crystal, space group, functional, elastic shear modulus [GPa], elastic modulus [GPa]
Tl3(BH4)Cl2, No. 156, vdW-DF-cx, 5.8, 15.8
GdBe2, No. 227, r2SCAN+rVV10, 61, 143